Simulation summary

glassy cobalt-phosphorus (84 at.% Co and 16 at.% P); r2SCAN (remark: a learned potential made the glass); density 8.275 g/cm³; mean coordination 12.213; mean bond length 2.485 Å; formation energy -0.050 eV/atom
MoYBa2O6 (C2/m); r²SCAN+U; field gradient Vzz (Ba) 2.77 ×10²¹ V/m²; field gradient's asymmetry (Ba) 0.86; quadrupole coupling size (Ba) 15.8 MHz; highest NQR line (Ba) 8.82 MHz; field gradient Vzz (Y) 3.15 ×10²¹ V/m²; field gradient's asymmetry (Y) 0.06
TaHg4Bi2O2F8 (Pc); r²SCAN+rVV10; theoretical band gap 0.00 eV
CaFe2Cl8 (C2/c); r²SCAN+U+rVV10; volume 27.3 Å³/atom
Zn0.0625Mg0.9375S0.6875Se0.3125–Zn0.125Cd0.4375Mg0.4375S heterointerface, pseudomorphic on GaAs(001); HSE06 + SOC; electron barrier from the first layer into the second -0.643 eV; hole barrier from the first layer into the second -0.107 eV; theoretical first layer's gap 3.859 eV; theoretical second layer's gap 3.110 eV
film of orthorhombic dinickel silicide (001) on tetragonal Ca4Bi2O(001); r²SCAN+rVV10; shortest distance across 2.60 Å; interface dipole 1.07 eV
NASICON-type CuTi2P3O12; r2SCAN; gap slope with pressure -10.5 meV/GPa; theoretical gap slope with log volume 1.33 eV; theoretical least direct gap slope with log volume 1.48 eV; hydrostatic bulk modulus 128 GPa
Pd2La2GeSb (P-6m2); r2SCAN; states at the Fermi level per eV per atom of its element (La 5d) 0.43; states at the Fermi level per eV per atom of its element (La 4f) 0.063; states at the Fermi level per eV per atom of its element (Pd 4d) 0.28; states at the Fermi level per eV per atom of its element (Ge 4s) 0.009; states at the Fermi level per eV per atom of its element (Ge 4p) 0.87; states at the Fermi level per eV per atom of its element (Sb 5s) 0.011
Fe2AgOF5 (Pmma), (101) facet; r²SCAN+U; surface energy 0.62 J/m2
Fe6CoRh (P4/mmm); r2SCAN (remark: metallic, and in good metals electrons carry most of the heat); bulk over shear modulus 2.17; longitudinal sound speed 6.13 km/s; transverse sound speed 3.28 km/s; mean sound speed 3.66 km/s; Debye temperature 475 K; minimum lattice thermal conductivity 1.3 W/(m K)
Al2NiCu4Ag (Pm); PBEsol; density of states within about 0.2 eV of the Fermi level 0.351 states/eV per atom
SnMg2Cl6 (P-31m); r²SCAN+rVV10; nearest neighbours (Mg–Cl) 2.50 Å; nearest neighbours (Sn–Cl) 2.85 Å